Simulation summary

Formula & Space group & Functional & Average electron effective mass [m₀] \\
\hline
BaTcBr6 (barium technetium bromide) & C2/m & r2SCAN+rVV10 & 5.50 \\
Na3Mg2MoO6 & C2/m & r2SCAN+U & 5.50 \\